Calculated properties

Task: estimate the r²SCAN result for Ba6NiIn2 (space group P21/c).
Answer: unsigned quadrupole coupling constant (QCC) of In 95.3 MHz and highest NQR transition frequency for In 15.7 MHz

Q: What does r²SCAN give for LiAc2PtO6 (space group P21/c)?
A: The g(EF) is 0.52 per eV per atom.

Task: estimate the r²SCAN result for CoNi4Zn3 (space group P4/mmm).
Answer: number of electrons in occupied 3d states per Co atom 7.7, occupied Co 3d band centre relative to EF -3.13 eV, number of electrons in occupied 3d states per Ni atom 9.0, occupied Ni 3d band centre relative to EF -1.93 eV, number of electrons in occupied 3d states per Zn atom 10 and occupied Zn 3d band centre relative to EF -7.50 eV

Q: What does HSE06 give for a Bi-on-Si substitution (Bi_Si) in SiN1.333 glass (remark: this method failed its lab check in oxides; a learned potential made the glass; the carrier often lies away from the defect)?
A: The σ[ε(-1/-2)] over sites, level referenced to the VBM is 0.41 eV.

Q: What does r²SCAN+rVV10 with HSE06 band edges give for a ZrSe2/WSe2 van der Waals heterostructure (remark: this method failed a lab check: barrier for holes)?
A: The ΔEv (WSe2 relative to ZrSe2) is 0.710 eV.

Task: estimate the r²SCAN result for Pt8Te (space group I4/mmm).
Answer: spectral extent of optical hyperbolicity 0.00 eV and mean interband ε″ (800–2500 nm) 76

Task: estimate the HSE06 + SOC result for electrons in Bi2GeSe4 (space group R3m).
Answer: Seebeck coefficient α for a doping density of 1e+18/cm³ at 600 K 25 μV K⁻¹, Seebeck coefficient α for a doping density of 1e+19/cm³ at 600 K 3 μV K⁻¹, Seebeck coefficient α for a doping density of 1e+20/cm³ at 600 K -100 μV K⁻¹ and Seebeck coefficient α for a doping density of 1e+21/cm³ at 600 K -70 μV K⁻¹

Q: What does OFR2 give for orthorhombic BaVS3 (remark: doubtful: it includes the strain energy of another functional's geometry)?
A: The formation enthalpy is -1.58 eV/atom.

Q: What does r²SCAN give for Ag2IrF6 (space group P42/mnm)?
A: The E_hull is 0.0 meV per atom, the cohesive energy of the solid is 3.50 eV/atom, the density is 6.15 g/cm³ and the formation enthalpy with spin-orbit coupling is -1.513 eV/atom.

Q: What does r²SCAN give for CaMg2WN4 (space group Pmn21)?
A: The elastic tensor component C44 is 50.7 GPa, the elastic tensor component C55 is 71.7 GPa and the elastic tensor component C66 is 64.3 GPa.

Task: estimate the r²SCAN result for Ba2YPt4Sn3 (space group P-4m2).
Answer: average QTAIM charge of Ba 1.28 e, average QTAIM charge of Y 1.66 e, average QTAIM charge of Pt -1.33 e and average QTAIM charge of Sn 0.36 e

Task: estimate the SevenNet-0 (machine-learned potential) result for MnRhNiZn (space group Pmmm).
Answer: G_Hill 24.82 GPa, polycrystalline Young's modulus (Hill) 70.36 GPa, VRH Poisson's ratio 0.417, polycrystalline longitudinal sound velocity 4.438 km/s, aggregate shear-wave velocity VS 1.673 km/s and Debye temperature from elastic wave velocities 239.2 K